First-principles data

DFT (r2SCAN) predicts that Ca$_{4}$MgS$_{5}$ (No. 87) has a total magnetic moment of 0.00 μB per formula unit.

DFT (r2SCAN) predicts that Mn$_{3}$Ni$_{12}$Sb (No. 123) has a total magnetic moment of 17.49 μB per formula unit.

r²SCAN+rVV10 predicts that Ba2Mn3As3F (R-3m) has a total magnetic moment of 0.00 μB per formula unit.

DFT-PBE gives YRhIn$_{5}$ (No. 123) a total magnetic moment of 0.00 μB per formula unit.

DFT (r2SCAN) predicts that Lu$_{2}$YPt$_{2}$ (No. 11) has a total magnetic moment of 0.00 μB per formula unit.

r²SCAN+rVV10 gives Dy$_{5}$CoBi$_{2}$ (No. 62) (remark: 4f moments left out; the magnetic order is undecided) a total magnetic moment of 0.13 μB per formula unit.

DFT (r2SCAN) predicts that Ba2Ge (Pnma) has a total magnetic moment of 0.00 μB per formula unit.

r²SCAN+U gives NiMn$_{15}$O$_{32}$ (No. 166) a total magnetic moment of 45.00 μB per formula unit.

BLYP gives cubanite (CuFe2S3) (Pnma) (remark: in its own antiferromagnetic order) a total magnetic moment of 0.00 μB per formula unit.

r²SCAN+U predicts that Sr$_{2}$HoWO$_{6}$ (No. 12) (remark: 4f moments left out) has a total magnetic moment of 0.00 μB per formula unit.

r²SCAN+U gives Cs$_{2}$Ni$_{3}$PuF$_{12}$ (No. 12) a total magnetic moment of 2.00 μB per formula unit.

hybrid DFT (HSE06) gives La$_{2}$AuO$_{2}$F$_{3}$ (No. 12) a total magnetic moment of 0.00 μB per formula unit.